Computed values

compound, symmetry, system, functional, remark, result, measured
NaCN2H (sodium hydrogen cyanamide), No. 57, -, DFT-r2SCAN, -, electron Frohlich coupling 3.53; electron polaron binding 169 meV; electron polaron mass 1.6 m_e; hole Frohlich coupling 9.85; mean longitudinal polar phonon 45 meV, -
Ca2AuGa3Al4, No. 115, -, DFT-r2SCAN, -, field gradient Vzz (Ca) 0.62 ×10²¹ V/m²; field gradient's asymmetry (Ca) 0.96; quadrupole coupling size (Ca) 0.614 MHz; highest NQR line (Ca) 0.119 MHz, -
sulphotsumoite (Bi3Te2S), -, -, r2SCAN+rVV10, -, states at the Fermi level per eV per atom of its element (Bi 6s) 0.004; states at the Fermi level per eV per atom of its element (Bi 6p) 0.047; states at the Fermi level per eV per atom of its element (Te 5s) 0.006; states at the Fermi level per eV per atom of its element (Te 5p) 0.011; states at the Fermi level per eV per atom of its element (S 3p) 0.005, -
SrMg2Ga2N4, No. 8, -, DFT-r2SCAN, -, energy above hull 0.0 meV/atom; cohesive energy 4.17 eV/atom; density 4.77 g/cm³, "SrMg2Ga2N4 (tetragonal, I4/m): density 4.77 g/cm³ (173 K, calculated from X-ray cell)"
PuCm6O12, No. 148, -, DFT-HSE06, -, calculated gap of one spin 5.18 eV, -
Ti2PtAgAl2, No. 187, -, DFT-PBEsol, without LO-TO splitting, highest zone-center phonon 329 cm⁻¹, -
TaNbCrRu, No. 216, -, DFT-r2SCAN, -, interband ε2 (0.5 eV) 25; interband ε2 (0.75 eV) 53; interband ε2 (1 eV) 31; interband ε2 (1.25 eV) 40; interband ε2 (1.5 eV) 51; interband ε2 (2 eV) 46, -
Ni2GaSe2S, No. 9, -, DFT-r2SCAN, -, "electrons per atom (filled shells, Ni 3d) 8.6; band centre from the Fermi level (filled shells, Ni 3d) -2.56 eV; electrons per atom (filled shells, Ga 4s) 1.1; band centre from the Fermi level (filled shells, Ga 4s) -8.43 eV; electrons per atom (filled shells, Ga 4p) 1.7; electrons per atom (filled shells, Se 4p) 4.6", -
NaYMnWO6, No. 7, -, DFT-HSE06, -, formation energy -2.51 eV per atom, -
Ti6C2O, No. 136, -, DFT (LDA), doubtful: it includes the strain energy of another functional's geometry, formation energy -1.21 eV per atom, -
Ac2O3 (actinium(III) oxide), No. 164, mobile electrons, HSE06 + spin-orbit coupling, -, "highest power factor over relaxation time (with a coefficient of at least 100 microvolt per K, 300 K) 2.4 ×10¹⁰ W/(m K² s)", -
Ba2MgBiSb, No. 36, at 600 K, r2SCAN+rVV10, -, frequency below which heat is carried (50%) 28 cm-1; frequency below which heat is carried (90%) 70 cm-1, -
Ba3MoO6, C2/m, electrons, r2SCAN + spin-orbit coupling, -, highest power factor over relaxation time (300 K) 11 ×10¹⁰ W/(m K² s); highest power factor over relaxation time (600 K) 29 ×10¹⁰ W/(m K² s); highest power factor over relaxation time (900 K) 39 ×10¹⁰ W/(m K² s), -
AgH4F5, No. 88, -, r2SCAN shifted to the HSE06 gap, -, refractive index at 589 nm (across c) 1.40; refractive index at 589 nm (along c) 1.39, -
Ba2CuScO3Te(001) surface, No. 129, -, r2SCAN+rVV10, -, surface semilocal ionisation energy 2.05 eV; surface semilocal electron affinity 0.62 eV, -
IrSbAs, No. 14, "temperature: 600, bands: hse06, carriers: holes, doping: 19", "AMSET without the carriers' screening of phonons (r2SCAN's bands fitted to HSE06's, with spin-orbit coupling)", -, mobility of holes at 600 K by AMSET 93 cm²/(V s); mobility of holes at 600 K by AMSET along the second-best axis 85 cm²/(V s); share of polar phonons in the pure crystal's scattering of holes at 600 K 93 %; rate at which polar phonons scatter holes in the pure crystal at 600 K 41.1 per ps; mobility with 10¹⁹ holes per cm³ at 600 K by AMSET 78 cm²/(V s); conductivity with 10¹⁹ holes per cm³ at 600 K by AMSET 125 S/cm, -
PtHfIrO6, P21/c, -, r2SCAN+rVV10, -, formation energy -1.80 eV per atom, -
hafnon (hafnium orthosilicate), -, O monovacancy neighboring a substitutional N impurity at the O site (V(O)–N(O)), DFT-HSE06, -, transition level above valence band (+3/+2) 0.93 eV; transition level below conduction band (+3/+2) 6.31 eV; transition level above valence band (+2/+1) 1.91 eV; transition level below conduction band (+2/+1) 5.33 eV; transition level above valence band (+1/-1) 3.76 eV; transition level below conduction band (+1/-1) 3.48 eV, -
SrCaZn2F8, I-4, -, DFT-r2SCAN, signs depend on the cell's orientation, ions' part of the Pockels coefficient (r63) -0.23 pm/V; ions' part of the Pockels coefficient (r41) 0.20 pm/V; ions' part of the Pockels coefficient (r51) -0.10 pm/V; ions' part of the Pockels coefficient (r13) -0.01 pm/V, -
Sc2AlF9(01-11) surface, No. 164, "top layer half a layer of F, then F and Sc2AlF6, from the bulk band edges", DFT-r2SCAN, -, surface electron affinity 3.90 eV, -
BaNdGaO4, P212121, at 300 K, DFT-r2SCAN, -, cubic forces at classical thermal displacements percent of harmonic 16; four phonon percent of heat carrying phonons scattering 6; tunnelling percent of conductivity 16, -
Nb4InSiC2, P-6m2, on the lattice of Nb4InGaC2, HISS, -, density of states within about 0.2 eV of the Fermi level 0.349 states/eV per atom, -
amorphous 76.4SiO2–12.4B2O3–11.2MgO (mol%), -, -, r2SCAN+rVV10, a learned potential made the glass; the cells have voids, longitudinal speed of sound 5.24 km/s; transverse speed of sound 3.19 km/s, -
VFeAl, Imma, -, DFT-r2SCAN, -, volume 13.5 Å³ per atom, -